1. In2ScSiTe2 (No. 15), external pressure of 1 GPa: WC density of states within about 0.4 eV of the Fermi level 0.380 states/eV per atom
2. Ti2Fe2O7 (No. 9): r2SCAN+U bulk modulus 203 GPa
3. ScNiZn3 (Pm-3m): r2SCAN permittivity at 633 nm (ε1) -11, permittivity at 633 nm (ε2) 14
4. Al2GaIn3N6 (No. 156), +2.4% isotropic strain within the (0001) plane: r2SCAN lowest optical phonon at the zone centre (negative if imaginary) 57.83 cm⁻¹
5. AuAlS2 (Cmme): r2SCAN+rVV10 volume 22.6 Å³ per atom
6. Pd2NbP2 (No. 164): PBEsol lowest optical phonon at the zone centre (negative if imaginary) 120.3 cm⁻¹
7. SnMgAg2Se2Te2 (No. 5): HSE06 theoretical smallest direct gap 0.965 eV, hole mass (harmonic mean over directions) 0.305 m_e
8. TiBaTeO6 (No. 163): HSE06 theoretical least direct gap 4.27 eV, theoretical band gap with spin-orbit coupling 4.26 eV, theoretical least direct gap with spin-orbit coupling 4.26 eV
9. Zr3Ba2O8 (No. 12), T = 300 K: r2SCAN cubic forces at classical thermal displacements percent of harmonic 15, four phonon percent of heat carrying phonons scattering 4, tunnelling percent of conductivity 7
10. (0001) In2Ca surface (No. 194), terminated by half a layer of Ca over In: r2SCAN work function 2.67 eV
11. Ni3ZnB4O10 (No. 1): r2SCAN+U net moment 0.00 μB per atom
12. MgRuSn4 (I4/mcm): r2SCAN resistivity at 300 K (a) 79 μΩ cm, resistivity at 300 K (c) 15 μΩ cm